Calculated properties

When hexagonal Be (space group P63/mmc, no. 194) (+2.4% strain applied along the [0001] axis) is calculated with DFT-LDA, the density of states within about 0.2 eV of the Fermi energy is 0.057 states/eV per atom, the direction-averaged Drude plasma frequency is 5.221 eV, the intraband plasma frequency ωp (E ∥ ab) is 5.590 eV, the Drude plasma energy ħω_p along the c axis is 4.393 eV, the product of resistivity and electron mean free path, averaged over directions is 22.34 10⁻¹⁶ Ω m² and the basal-plane ρλ is 19.98 10⁻¹⁶ Ω m².
We ran DFT-LDA on trigonal ZrWN (space group P3m1, no. 156) (constrained to the TiWN lattice) and found that its density of states within about 0.2 eV of the Fermi energy is 0.303 states/eV per atom and its average vF is 6.824 10⁵ m/s.
When rocksalt TiC is calculated with WC, the density of states within about 0.2 eV of the Fermi energy is 0.147 states/eV per atom.
We ran PBE+D3 on CaCuO2 (space group P4/mmm) (at 10 GPa) and found that its density of states within about 0.2 eV of the Fermi energy is 0.174 states/eV per atom and its average vF is 6.673 10⁵ m/s.
We ran DFT-LDA on trigonal NiAl2 (space group P-3m1, no. 164) and found that its density of states within about 0.2 eV of the Fermi energy is 0.400 states/eV per atom.
When trigonal RuAgCu2 (space group P3m1, no. 156) is calculated with revPBE, the density of states within about 0.2 eV of the Fermi energy is 0.810 states/eV per atom and the average vF is 4.231 10⁵ m/s.
When WMoCSi (space group P3m1) is calculated with GGA-PBE, the density of states within about 0.2 eV of the Fermi energy is 0.350 states/eV per atom and the average vF is 4.254 10⁵ m/s.
We ran DFT-LDA on δ-WN (space group P-6m2, no. 187) (constrained to the WC lattice) and found that its density of states within about 0.2 eV of the Fermi energy is 0.483 states/eV per atom and its average vF is 7.239 10⁵ m/s.
We ran rSCAN on Rb (space group Im-3m) and found that its density of states within about 0.2 eV of the Fermi energy is 0.875 states/eV per atom and its average vF is 7.689 10⁵ m/s.
We ran r²SCAN on tetragonal CaPd2Si2 (space group I4/mmm, no. 139) (constrained to the CaNi2Si2 lattice) and found that its density of states within about 0.2 eV of the Fermi energy is 0.494 states/eV per atom, its direction-averaged Drude plasma frequency is 4.956 eV, its intraband plasma frequency ωp (E ∥ ab) is 4.632 eV, its Drude plasma energy ħω_p along the c axis is 5.547 eV, its product of resistivity and electron mean free path, averaged over directions is 11.66 10⁻¹⁶ Ω m² and its basal-plane ρλ is 12.17 10⁻¹⁶ Ω m².
When hexagonal InAg2Sb (space group P-6m2, no. 187) is calculated with GGA-PBEsol, the density of states within about 0.2 eV of the Fermi energy is 0.349 states/eV per atom, the average vF is 9.369 10⁵ m/s, the direction-averaged Drude plasma frequency is 6.463 eV, the intraband plasma frequency ωp (E ∥ ab) is 6.863 eV, the Drude plasma energy ħω_p along the c axis is 5.577 eV and the product of resistivity and electron mean free path, averaged over directions is 12.48 10⁻¹⁶ Ω m².
We ran GGA-PBEsol on tetragonal AlCu (space group P4/nmm, no. 129) (constrained to the TiCu lattice) and found that its density of states within about 0.2 eV of the Fermi energy is 0.298 states/eV per atom and its average vF is 8.224 10⁵ m/s.